CdZn4Te5 (R3m)
functional: Stillinger-Weber (force field)
lowest optical phonon at the zone centre (negative if imaginary): 30.42 cm⁻¹

In2Lu2N7Sc3 (R3m)
functional: DFT-PBEsol
lowest optical phonon at the zone centre (negative if imaginary): 50.71 cm⁻¹

C6H2B2Cl2O4 (P-1), under 2 GPa
functional: rVV10
lowest optical phonon at the zone centre (negative if imaginary): 81.65 cm⁻¹

gallium arsenate (Cmmm)
functional: DFT-PBEsol
lowest optical phonon at the zone centre (negative if imaginary): 125.7 cm⁻¹